crystal; symmetry; functional; remark; result
BGO (bismuth germanate); -; r2SCAN meta-GGA; -; "unit cell volume 1175 Å³; number of formula units Z 4"
CsAt (cesium astatide); Pm3̄m; SCAN+rVV10; -; "unit cell volume 100.6 Å³; number of atoms in the cell 2"
YPtInAl₄; P4/mmm; DFT (PBEsol); -; "volume of the unit cell 132.0 Å³; number of formula units Z 1; volume per atom 18.85 Å³"
fluorite-type PtGa₂; -; r2SCAN meta-GGA; -; unit cell volume (12 atoms) 209.2 Å³
RhCoAl₂; Fm3̄m; rSCAN; -; conventional cell volume (Z = 4) 196.4 Å³
ordered Ba₀.₅Sr₀.₅Bi₂O₆; P2/m; PBE+D3; -; "unit cell volume 317.5 Å³; number of atoms in the cell 18; volume per atom 17.64 Å³"
ZrTi2MoZn2; Cmmm; N12; -; "unit-cell volume 196.7 Å³; number of formula units Z 2"
YScNb₂O₈; P2; MACE-MPA-0 (machine-learned potential); -; volume of the unit cell (Z = 1) 151.8 Å³
AuCu; Pmmn; EAM (force field); doubtful: it relaxed to a cell whose proportions differ from the given one's by over 8%; "volume of the conventional unit cell 58.51 Å³; number of atoms in the cell 4"
VMo2TaS8; Pmm2; HSE06+D3(BJ); -; unit cell volume (12 atoms) 202.2 Å³
TiNiP; P6₃/mmc; HSE06 hybrid DFT; -; "cell volume V 77.58 Å³; number of atoms in the cell 6; volume per atom 12.93 Å³"
GaAl₃P₂As₂; Amm2; GFN1-xTB (tight binding); -; "cell volume V 348.7 Å³; number of formula units Z 2"